First-principles data

## Ti₃TaMoAl in I4/mmm, No. 139
HISS results
theoretical band gap: 0.0 eV

## ZrTaAg₈ in C2/m, No. 12
DFT-HSE06 results
theoretical band gap: 0.0 eV